First-principles data

Q: What does r²SCAN+rVV10 give for amorphous Si58Ba26Zr16 oxide (remark: a learned potential made the glass)?
A: The mean Born charge of Ba is 2.67 e, the mean Born charge of O is -1.87 e, the mean Born charge of Si is 3.18 e and the mean Born charge of Zr is 4.48 e.

Task: estimate the r²SCAN result for LaNiIO6 [P312] (at 600 K).
Answer: frequency ω at which the normalized cumulative κ<sub>L</sub> of 100 nm grains reaches 50% 72 cm^-1 and frequency ω at which the normalized cumulative κ<sub>L</sub> of 100 nm grains reaches 90% 248 cm^-1

Q: What does r²SCAN give for Au<sub>6</sub>Mn<sub>2</sub>Pd<sub>3</sub> [#12]?
A: The shear modulus of elasticity is 41.0 GPa, the modulus of elasticity is 113 GPa, the Poisson coefficient is 0.38, the volumetric mass density is 14.9 g/cm³, the K is 153 GPa and the universal anisotropy is 0.78.

Task: estimate the r²SCAN+rVV10 result for Ga4BiAs3 [P-43m].
Answer: partial DOS of Ga 4s states at E<sub>F</sub> per eV and Ga atom 0.00, partial DOS of Ga 4p states at E<sub>F</sub> per eV and Ga atom 0.00, partial DOS of Bi 6s states at E<sub>F</sub> per eV and Bi atom 0.00, partial DOS of Bi 6p states at E<sub>F</sub> per eV and Bi atom 0.003, partial DOS of As 4s states at E<sub>F</sub> per eV and As atom 0.00 and partial DOS of As 4p states at E<sub>F</sub> per eV and As atom 0.002

Q: What does r²SCAN give for Ce<sub>3</sub>NOSe<sub>2</sub> [#12]?
A: The conduction-band effective mass is 2.10 m_e.

Task: estimate the LMBJ result for Cl [#87].
Answer: calculated energy band gap 4.29 eV

Task: estimate the r²SCAN result for Au<sub>3</sub>In<sub>2</sub>MgY<sub>3</sub> [#38].
Answer: EFG V<sub>zz</sub> (Mg) 0.18 ×10²¹ V/m², magnitude of e²qQ/h at the Mg site 0.847 MHz, highest NQR transition frequency for Mg 0.254 MHz, EFG V<sub>zz</sub> (In) -8.01 ×10²¹ V/m² and η<sub>Q</sub>(In) 0.26

Q: What does r²SCAN give for the (103) NbPd<sub>3</sub>Zn<sub>2</sub> surface [#123] (outermost layer NbPd<sub>3</sub>Zn<sub>2</sub>, subsurface NbPd<sub>3</sub>Zn<sub>2</sub>)?
A: The isotropic surface stress f (tensile positive) is 2.3 N/m.

Q: What does rVV10 give for Sb<sub>2</sub>Te<sub>3</sub>Y<sub>2</sub> [#166] (remark: without LO-TO splitting)?
A: The ω<sub>max</sub>(Γ) is 167 cm^-1.

Task: estimate the r²SCAN+rVV10 result for RbBa2Cl5 [Immm].
Answer: electron m* (∥ b) 0.67 m_e, a-axis electron effective mass 0.75 m_e and m<sub>e</sub>*[001] 1.0 m_e

Q: What does r²SCAN give for AlNaP<sub>3</sub>Sr<sub>2</sub> [#12]?
A: The volume per atom is 24.0 Å3/atom.

Q: What does LAK give for Ca<sub>3</sub>Cl<sub>2</sub>Cu<sub>2</sub>O<sub>4</sub> [#139] (+1% (100) biaxial strain)?
A: The electronic density of states near the Fermi level (within about 0.4 eV) is 0.143 states/eV per atom.

Task: estimate the r²SCAN result for Hf<sub>2</sub>Rh<sub>3</sub>Sn [#164].
Answer: CIELAB lightness L* 69, redness (a*) 5, CIELAB b* -1 and chroma C* 5

Q: What does r²SCAN give for AlHf<sub>3</sub>N [#63]?
A: The DOS at E<sub>F</sub> is 0.46 per eV per atom.

Task: estimate the r²SCAN result for AlNdO<sub>4</sub>Sr [#107] (remark: 4f moments left out).
Answer: total magnetic moment per atom 0.00 Bohr magnetons per atom

Q: What does r²SCAN give for Ge<sub>5</sub>Rh<sub>3</sub>Tb<sub>2</sub> [#72]?
A: The bare plasma frequency ω<sub>pl</sub> is 2.66 eV, the √⟨v_F²⟩ is 3.29 ×10⁵ m/s, the ρλ is 25.6 ×10⁻¹⁶ Ω m², the lowest plasma frequency ω<sub>p</sub> is 2.36 eV, the ω<sub>p</sub>,max is 2.90 eV and the electrical resistivity times electron mean free path (ρ·λ) for transport along the best axis is 22.2 ×10⁻¹⁶ Ω m².